First-principles data

compound	symmetry	case	theory	remark	result
C8H4Cl2S8	C2/m	-	r2SCAN+rVV10	-	bare Drude plasma energy 0.68 eV; minimum principal-axis bare plasma energy ħω_p,min 0.37 eV; lowest-energy plasmon 1.63 eV; width of the transparent region above the plasmon frequency 0.00 eV; solar absorptivity of the opaque material 81 %; T_vis of a 10 nm film 93 %
silver zinc gallium oxide AgZn2GaO4	I-42m, #121	(001) surface, terminated by a half-occupied layer of Zn, with 2 O beneath	DFT-r2SCAN	-	computed forbidden gap width at the crystal surface 0.48 eV
rhodium germanide RhGe2	C2/m, #12	-	DFT-r2SCAN	-	mean Bader charge on rhodium atoms -0.60 e; mean Bader charge on germanium atoms 0.30 e
intermetallic FeCo3Pt4	Pmma, #51	-	DFT-r2SCAN	-	electron occupation of the 3d subshell per iron atom 6.5; normalized first moment of the occupied Fe 3d projected density of states about E_F -3.64 eV; electron occupation of the 3d subshell per cobalt atom 7.6; normalized first moment of the occupied Co 3d projected density of states about E_F -2.77 eV; electron occupation of the 5d subshell per platinum atom 9.0; normalized first moment of the occupied Pt 5d projected density of states about E_F -3.79 eV
magnesium zinc sulfide MgZn4S5	P3m1, #156	-	r2SCAN with independent particles and HSE06's gap	-	Abbe number (ν_d) 20.6; polarization-dependent absorption edge shift 0.10 eV; ion-clamped dielectric constant within the independent-particle approximation (IPA) 4.91; photovoltaic efficiency limit for an absorber thickness of 500 nm 1.2 %; α at λ = 589 nm 0.00 per μm
intermetallic Ca3Au	Pnma, #62	-	DFT-r2SCAN	-	T_vis of a 10 nm film 52 %; hyperbolic bandwidth 0.00 eV; average interband dielectric loss factor ε″ over the 800–2500 nm band 32
CaMg2N2	P-3m1	interstitial Ca, in the growth that favours it most	r2SCAN with HSE06 band edges	further charges may be stable	formation energy at the VBM for charge state +1 3.94 eV; formation energy at the VBM for charge state 0 7.18 eV
BaPtIn2	Cmcm	-	PBEsol + spin-orbit coupling	-	a-axis plasma energy 3.6 eV; b-axis plasma energy 3.6 eV; ω_p (E ∥ c) 3.7 eV
BeZnS2	P-4m2	-	DFT-r2SCAN	-	V/N 17 Å3/atom
NaOsO4	I41/a	-	DFT-HSE06	-	computed min. direct gap 2.02 eV
intermetallic Zr3Cu4	I4/mmm, #139	-	DFT-r2SCAN	-	magnetization M 0.1 μ_B/atom
Ag2SiSTe2	Cmc21, #36	-	PET-OMat-S (machine-learned potential)	-	E_f -0.1 eV per atom